SrPaCl6 in R-3; r2SCAN+rVV10; bulk over shear modulus: 2.20; longitudinal sound speed: 2.85 km/s; transverse sound speed: 1.51 km/s; mean sound speed: 1.69 km/s; Debye temperature: 161 K; minimum lattice thermal conductivity: 0.33 W/(m K)